DFT results

According to r2SCAN, the 193Ir Mössbauer spectrum of Ca₂Ir₄CuGe₃ (space group P-4m2, tetragonal) has a site-averaged isomer shift δ_IS (rel. to Ir metal) of 0.19 mm/s.